Calculated properties

Sc2HfZrN4 (P2/m); r²SCAN; 11 component of the elastic stiffness tensor in Voigt notation 479 GPa; 12 component of the elastic stiffness tensor in Voigt notation 117 GPa; 13 component of the elastic stiffness tensor in Voigt notation 126 GPa; 22 component of the elastic stiffness tensor in Voigt notation 482 GPa; 23 component of the elastic stiffness tensor in Voigt notation 126 GPa; 33 component of the elastic stiffness tensor in Voigt notation 462 GPa
HfTiNi2Si2 (Amm2), +3% biaxial strain in the (001) plane, other dimensions held; MGGAC (remark: doubtful: the average over energy may be far from the value at the Fermi level itself, and can even change the other way); electronic density of states near the Fermi level (within about 0.2 eV) 0.499 states/eV per atom
Nb3Mn5Co3Zn (P3m1); HSE06 (remark: doubtful: it includes the strain energy of another functional's geometry); E_f 0.6 eV atom⁻¹
Y3Cu3Zn (C2/m); r²SCAN; ρ × λ (worst axis) 30.5 ×10⁻¹⁶ Ω m²; spin polarization of the current -4 %
Cs2KTaPo4 (I-42m); r²SCAN+rVV10; V_zz(Cs) -8.79 ×10²¹ V/m²; asymmetry parameter of the electric field gradient at Cs 0.55; size of the Cs NMR quadrupolar coupling C_Q 0.729 MHz; highest ν_NQR(Cs) 0.151 MHz; V_zz(K) -2.08 ×10²¹ V/m²; asymmetry parameter of the electric field gradient at K 0.00
La6AsP2Te3 (C2/m); r²SCAN+rVV10; imaginary dielectric function ε_2 (interband only) at 0.5 eV 13; imaginary dielectric function ε_2 (interband only) at 0.75 eV 6.3; imaginary dielectric function ε_2 (interband only) at 1 eV 8.4; imaginary dielectric function ε_2 (interband only) at 1.25 eV 3.0; imaginary dielectric function ε_2 (interband only) at 1.5 eV 1.6; imaginary dielectric function ε_2 (interband only) at 2 eV 1.6
Ca2Pt2Ga3Ge (Cm); r²SCAN (remark: metallic, and in good metals electrons carry most of the heat); ratio of bulk modulus to shear modulus 1.85; longitudinal sound velocity 3.99 km/s; shear-wave speed c_s 2.24 km/s; average acoustic velocity 2.49 km/s; Debye temperature 278 K; theoretical minimum κ_L 0.66 W/mK
Nb3Ta2W3 (Immm); PBEsol; mean atomic volume 17 Å³/atom
RhPd6Ag (C2/m); HSE06; calculated band gap 0.0 eV
ordered Sn1.5Si1.5Pb (P3m1); PBEsol; mean atomic volume 30 Å³/atom
YGaGe (I41md); r²SCAN; V_zz(Ge) -5.24 ×10²¹ V/m²; asymmetry parameter of the electric field gradient at Ge 0.37; size of the Ge NMR quadrupolar coupling C_Q 24.8 MHz; highest ν_NQR(Ge) 4.09 MHz
TiAs2O7 (C2), neutral O vacancy, oxygen-rich environment; HSE06; defect formation enthalpy ΔH_f 1.9 eV
BiMnIn2S6 (P21/m); r²SCAN+rVV10 and PBEsol+U; highest infrared-active longitudinal optical mode frequency 405 1/cm
W5Cr (P4/mmm), fixed V5Cr cell; PET-OMat-S (machine-learned potential); lowest ω_opt(Γ) (< 0 if imaginary) 108.9 1/cm
TcGaSi (P4/nmm); r²SCAN; calculated band gap 0.6 eV
YbAsO4 (I41/amd); HSE06; CBM effective mass 0.42 m₀
Rb6TiF12 (R-3); HSE06; calculated band gap 0.0 eV
Rb3Ac2NpS6 (C2/m); r²SCAN+rVV10; magnitude of the Np spin magnetic moment with spin-orbit coupling 3.54 Bohr magnetons
CaAl2Si3O10 (Cc); r²SCAN; V_zz(Ca) -2.24 ×10²¹ V/m²; asymmetry parameter of the electric field gradient at Ca 0.76; size of the Ca NMR quadrupolar coupling C_Q 2.21 MHz; highest ν_NQR(Ca) 0.444 MHz
CdGaSbSe (R3m), Se-on-Sb antisite, at the defect's most favorable μ limit; r²SCAN+rVV10 with HSE06 band edges; formation energy (charge +1, Fermi level at VBM) 0.07 eV; formation energy (charge 0, Fermi level at VBM) 1.02 eV
Sc3RhIn2Al3 (P-62m); r²SCAN; ε_1 at 633 nm 0.65; imaginary part of the relative permittivity at 633 nm 20
Mo4ZnGaC2 (P-6m2); r²SCAN; ε_1 at 633 nm 2.7; imaginary part of the relative permittivity at 633 nm 16
Na2Sr3NpO6 (C2/m); r²SCAN; conduction-band effective mass along a 41 m₀
KCu2NbS4 (Ama2); r²SCAN (remark: signs depend on the cell's orientation); piezoelectric coefficient e15 0.35 C/m2; piezoelectric coefficient e24 0.04 C/m2; piezoelectric coefficient e31 0.07 C/m2; piezoelectric coefficient e32 -0.01 C/m2; piezoelectric coefficient e33 0.11 C/m2